Computed values

compound; space group; method; result
Sn7S8; No. 225; r2SCAN+rVV10; cell volume (60 atoms) 1499 Å³
AuAlSe2; P-3m1; MACE-MPA-0 (machine-learned potential); cell volume V (4 atoms) 82.68 Å³
NaCuClI; No. 156; DFT (r2SCAN); "cell volume 114.9 Å³; number of atoms in the cell 4"
HfZrSi4; No. 22; DFT (PBE); "cell volume V 395.0 Å³; number of atoms in the cell 24; volume per atom 16.46 Å³"
GeSe; No. 12; optB86b-vdW; "cell volume V 572.2 Å³; number of atoms in the cell 24; volume per atom 23.84 Å³"
LiNbWO4; No. 25; r2SCAN+U; "unit cell volume 77.70 Å³; number of atoms in the cell 7"
NaNdS2; No. 166; DFT (PBE); "unit cell volume (hexagonal axes) 293.8 Å³; number of formula units Z 3"
zinc-blende BePo; F-43m; r2SCAN+rVV10; "cell volume 199.9 Å³; number of formula units Z 4"
SrSnN2; No. 129; PET-MAD-S 1.6 (machine-learned potential); "unit cell volume (8 atoms) 132.9 Å³; volume per atom 16.61 Å³"
SrLaGe4; No. 119; DFT (r2SCAN); cell volume (12 atoms) 296.6 Å³
Cu2HgGeS2Se2; No. 42; DFT (PBEsol); "volume of the unit cell 673.8 Å³; number of formula units Z 4; volume per atom 21.06 Å³"
Pb2HgO3; C2/c; r2SCAN+rVV10; "unit cell volume 475.9 Å³; number of formula units Z 4"
SnGe6Pb; No. 160; DFT (r2SCAN); unit-cell volume (hexagonal axes, Z = 3) 635.1 Å³
LiIn2PS2; No. 119; DFT (PBEsol); volume of the unit cell (Z = 2) 280.1 Å³
ZrGa12; No. 225; DFT (r2SCAN); "unit-cell volume 1145 Å³; number of formula units Z 4"
NbP; No. 225; DFT (PBE); "unit-cell volume (8 atoms) 130.3 Å³; volume per atom 16.28 Å³"